Calculated properties

PBEsol predicts that NiZnRuTa (space group Pmmm) has a lowest optical phonon at the zone centre (negative if imaginary) of 132.6 cm⁻¹, an electron-phonon coupling constant λ of 0.325 and an electrons' mean free path at 300 K of 5.987 nm.
PET-OMAD-S (machine-learned potential) gives Al5InAs3P3 (space group P3m1) a lowest optical phonon at the zone centre (negative if imaginary) of 35.38 cm⁻¹.
HSE06 gives BiTiS2 (space group P-6m2) ([11-20]–[0001] shear strain: +3.6%) a lowest optical phonon at the zone centre (negative if imaginary) of 44.98 cm⁻¹.
PET-OMat-S (machine-learned potential) gives InPdMg2 (space group P4/mmm) a lowest optical phonon at the zone centre (negative if imaginary) of 55.57 cm⁻¹.
r2SCAN gives silver tetracyanoborate (space group P-43m) a lowest optical phonon at the zone centre (negative if imaginary) of 38.29 cm⁻¹, a mean electronic relative permittivity of 2.436, a long-wavelength refractive index (mean over directions) of 1.561 and a birefringence (extraordinary less ordinary index) of 0.000.
PBEsol predicts that ordered KBa0.5Sr0.5I3 (space group R3) has a lowest optical phonon at the zone centre (negative if imaginary) of 25.10 cm⁻¹, a mean electronic relative permittivity of 3.183, a long-wavelength refractive index (mean over directions) of 1.784 and a birefringence (extraordinary less ordinary index) of -0.001.
r2SCAN+D3(BJ) gives selenium (space group Cmcm) a lowest optical phonon at the zone centre (negative if imaginary) of 20.85 cm⁻¹.
PBEsol predicts that AlAg2Ba (space group R-3m) has a lowest optical phonon at the zone centre (negative if imaginary) of 58.19 cm⁻¹, a resistivity from phonons at 300 K (in the basal plane) of 14.38 μΩ cm, a resistivity from phonons at 300 K (along c) of 93.14 μΩ cm, an electron-phonon coupling constant λ of 0.446 and an electrons' mean free path at 300 K of 7.516 nm.